r²SCAN gives AgGaSrZn in R3m a unit-cell volume (hexagonal axes) of 284.7 Å³ and a number of formula units Z of 3. r²SCAN predicts that AgAuY₂ in Fm3̄m has a cell volume V of 373.4 Å³ and a number of atoms in the cell of 16. r²SCAN gives CCuMo₂ in P6₃/mmc a volume of the conventional unit cell of 102.5 Å³ and a number of formula units Z of 2. rigid-ion Morse (force field) gives monoclinic Li₂O₃Zr in C2/c a unit cell volume (24 atoms) of 242.3 Å³ and a volume per atom of 10.10 Å³. PET-OMat-S (machine-learned potential) predicts that PbS₂Sn in P3̄m1 has a unit cell volume (Z = 3) of 312.0 Å³. r2SCAN+rVV10 gives Cs₂NaTaTe₄ in I4̄2m a volume of the conventional unit cell (Z = 2) of 651.2 Å³. OFR2 predicts that AlHfIr₂ in Fm3̄m has a unit cell volume of 247.4 Å³ and a number of formula units Z of 4. SevenNet-l3i5 (machine-learned potential) gives BaCoGe₂Pb in I4mm a volume of the conventional unit cell of 233.9 Å³, a number of atoms in the cell of 10 and a volume per atom of 23.39 Å³. PET-MAD-S 1.6+D3(BJ) (machine-learned potential) predicts that Hf₂S₁₀SnTi₂ in C2/m has a unit cell volume (30 atoms) of 636.0 Å³. r²SCAN predicts that BiMgO₃ in R3 has a volume of the conventional unit cell (hexagonal axes, Z = 6) of 377.4 Å³. SevenNet-0 (machine-learned potential) predicts that BaCdMgTeO6 in F-43m has a unit-cell volume of 525.3 Å³ and a number of formula units Z of 4. AM05 gives ZrPd3Si2 in P6/mmm a unit cell volume (6 atoms) of 93.42 Å³ and a volume per atom of 15.57 Å³.